Simulation summary

compound  space group  method  result
Cu1 In1 O1  #67  SevenNet-0 (machine-learned potential)  unit cell volume 210.8 Å³; number of formula units Z 4
Ga1 Ge1 Pt1  #216  MS-B86bl  unit cell volume 210.7 Å³; number of atoms in the cell 12